Calculated properties

r2SCAN+rVV10 with HSE06 band edges predicts that the As_Se defect in AgGa2AsSe2 [I-4m2] (remark: further charges may be stable) has a transition level above valence band (0/-1) of 0.84 eV and a transition level below conduction band (0/-1) of 0.07 eV.
r2SCAN+rVV10 gives CsKAu2Te2 [P-3m1] an interband ε2 (3 eV) of 5.9 and an interband ε2 (5 eV) of 4.2.
r2SCAN meta-GGA gives SrWN3 [C2/m] an elastic constant (C44) of 73.3 GPa, an elastic constant (C55) of 53.4 GPa, an elastic constant (C66) of 58.8 GPa, an elastic constant (C15) of -0.8 GPa, an elastic constant (C25) of 17.5 GPa and an elastic constant (C35) of 1.9 GPa.
r2SCAN meta-GGA predicts that a (411)-oriented surface of Ni3Zn3Ge4 [Im-3m] (spin polarization neglected) has a work function of 4.5 eV.
r2SCAN+D3(BJ)-ATM gives Rb2TlInO4 [P2/m] (remark: without LO-TO splitting) a highest zone-center phonon of 469 cm⁻¹.
r2SCAN meta-GGA predicts that FeCu2Zn [P4mm] has a nearest neighbours (Cu–Cu) of 2.53 Å, a nearest neighbours (Fe–Fe) of 2.56 Å and a nearest neighbours (Zn–Zn) of 2.56 Å.
r2SCAN meta-GGA gives LaRh2GaSb [P4/nmm] a states at Fermi level with spin-orbit coupling of 0.86 per eV per atom.
HSE12s predicts that a (110)-oriented surface of B2 VTc (slab thickness = 6.3 Å) has a work function of 4.8 eV.
PBEsol+U predicts that CuV5O12 [C2] (remark: signs depend on the cell's orientation) has a piezoelectric strain coefficient (d34) of -12.2 pC/N and a piezoelectric strain coefficient (d36) of 0.8 pC/N.
HSE06 + spin-orbit coupling gives n-type carriers in CsC4O3N2H4I [P-1] (remark: The electrons are so heavy that they may hop rather than move in bands, which the calculation assumes) a Seebeck coefficient at 600 K (doping 1e+18 per cm³) of -731 μV/K, a Seebeck coefficient at 600 K (doping 1e+19 per cm³) of -532 μV/K, a Seebeck coefficient at 600 K (doping 1e+20 per cm³) of -333 μV/K and a Seebeck coefficient at 600 K (doping 1e+21 per cm³) of -130 μV/K.
r2SCAN+rVV10 predicts that Tl3Ce3TiS8 [R-3m] has a calculated band gap with spin-orbit coupling of 0.00 eV.
r2SCAN meta-GGA predicts that Y2Pd3CuGe4 [P-4m2] has an electrons per atom (filled shells, Ge 4s) of 1.4, a band centre from the Fermi level (filled shells, Ge 4s) of -9.00 eV, an electrons per atom (filled shells, Ge 4p) of 3.0 and a band centre from the Fermi level (filled shells, Ge 4p) of -3.41 eV.